DFT results

1. VZrN (P4/nmm, tetragonal), face: (0 0 1), rich: N: DFT (r2SCAN) surface energy of the most stable (001) termination in the N-rich limit 1.35 J m⁻², work function Φ of the lowest-energy (001) surface termination at the N-rich limit 1.82 eV